Compound	Space group	Case	Method	Result
MgGeAs2	I-42d	electrons	PBEsol on HSE06 bands	drift mobility at 300 K (a) 3600 cm²/(V s); drift mobility at 300 K (c) 4100 cm²/(V s)
MgZnO₂	Pmc2₁	p-type carriers	PBEsol on HSE06 bands + SOC	drift mobility at 300 K 5.2 cm²/(V s); weighted mobility at 300 K 82 cm²/(V s); diffusion coefficient at 300 K 0.13 cm²/s; momentum relaxation time at 300 K 9.0 fs; acoustic branches share of resistance to nearest 5 percent 25; conductivity mass at 300 K 3.0 m_e